Simulation summary

compound; space group; method; colour CIELAB (L*); colour CIELAB (a*); colour CIELAB (b*); colour CIELAB (C*)
Y3SiTe2; Immm; r²SCAN+rVV10; 65; -1; 3; 3
BaAu2SnBi; P21/m; r²SCAN+rVV10; 76; 2; -2; 2
ScTlPo2; R-3m; r²SCAN+rVV10; 72; -1; -2; 3
Bi4PtRh; P2_1/c; r²SCAN+rVV10; 84; -1; 1; 1
InV4GeC2; P-6m2; r²SCAN; 77; 2; 5; 6
Al2Ag10Ca; Fmmm; r²SCAN; 91; -1; 4; 4
ReOF3; P4_2/mnm; r²SCAN+rVV10; 65; -6; 30; 31
Ni2Sc5Ge; I4/mcm; r²SCAN; 76; 5; 4; 6
Y4Rh7Bi6; Im-3m; r²SCAN; 75; 2; 2; 3
La6Ge2BiSe3; C2/m; r²SCAN+rVV10; 63; 0.00; -3; 3
Pt3Pd4; C2/m; r²SCAN; 89; 0.00; 4; 4
Ir6NiW5; Immm; r²SCAN; 83; 0.00; 2; 2
GaIn2Mg6; C2/m; r²SCAN; 94; 0.00; -1; 1
Zn2Au4Ca2Ba3; P-3m1; r²SCAN; 87; -4; 9; 10
SnAu4La2Sb; P-3m1; r²SCAN; 76; 7; 3; 7
Pt4Nb9Ge; I4/mcm; r²SCAN; 82; 1; 2; 2
Al5Zn7Ca; Imm2; r²SCAN; 90; 0.00; 0.00; 0.00
BiPd9Zr2; P4/mmm; r²SCAN; 82; -4; -2; 4
ZnAuMg2; P4/mmm; r²SCAN; 95; 0.00; 1; 1
CdRh3Zr2; P-3m1; r²SCAN; 73; 1; 1; 2
Ir4Co5; I4/mmm; r²SCAN; 87; 1; 3; 3
Au2GeBi; R3m; r²SCAN; 89; -1; 1; 1
half-Heusler BiNiMg; F-43m; r²SCAN; 60; 3; -29; 29
InCo4Dy7Ge12; P4/m; r²SCAN; 77; 0.00; 3; 3
Ti2RuIr; P4/mmm; r²SCAN; 79; 1; -3; 3
GaSr2Si; Amm2; r²SCAN; 71; 6; -1; 6
ordered W0.8Mo0.2Cr; P4/mmm; r²SCAN; 81; -1; -1; 1
BiLa4TeSe2; P2/m; r²SCAN+rVV10; 58; -5; -4; 7
ScCoRuGe; F-43m; r²SCAN; 74; 5; -4; 7
Mg3RhCu2; P-3m1; r²SCAN; 84; -5; 0.00; 5
Mg6YCa2; P6/mmm; r²SCAN; 84; -1; 0.00; 1
RhNiAc4Br2; P2/m; r²SCAN+rVV10; 63; 5; -2; 6